Computed values

Within PBEsol+DMFT, Fe$_{4}$Al$_{3}$Si in P4/mmm is found to have a coefficient of the T-linear term in the electronic heat capacity of 34.616 mJ/(mol K²).

Within PBEsol+DMFT, Ni$_{5}$Au$_{2}$Sb in I4/mmm is found to have a coefficient of the T-linear term in the electronic heat capacity of 24.048 mJ/(mol K²).